Crystal, Space group, Theory, Energy above the convex hull [meV per atom], Cohesive energy of the solid [eV/atom], DOS(E_F) [per eV per atom], Bare electronic specific heat coefficient γ [mJ/(mol K²)], Crystallographic density D_x [g/cm^3], ΔH_f (incl. SOC) [eV/atom]
TiTa5C3 (titanium tantalum carbide), C2/m, r²SCAN, 115, 8.07, 0.42, 8.91, 13.18, -0.602